the study of doping limits (r2SCAN, against HSE06's band edges) run on Si6O11S2 (space group C2) finished: Fermi-level limit for hole doping, measured upward from the top of the valence band = -1.10 eV
r2SCAN run on BeCdGe2As4 (space group I-4) finished: Pugh ratio (K/G) = 1.64, longitudinal wave velocity = 4.85 km s⁻¹, shear wave velocity = 2.82 km s⁻¹, v_m = 3.12 km s⁻¹, Debye temp. = 330 K, κ_ph,min = 0.73 W/mK